Computed values

Compound & Space group & Theory & Compression modulus [GPa] \\
\hline
tetragonal Pd$_3$MgLa$_2$Ge$_4$ & P-4m2 & r2SCAN & 101 \\